Simulation summary

Calculations on ytterbium europium bismuth oxide (Yb2Eu2Bi2O) [I4/mmm] (m/n superlattice, m = 1, n = 1) with DFT-PBEsol (remark: 4f moments left out) yield a magnetization M of 2.0 Bohr magnetons per atom.
Calculations on the Ti-Co-Au compound TiCo4Au [F-43m] with PBEsol+SOC (remark: doubtful) yield a magnetization M of 0.8 Bohr magnetons per atom.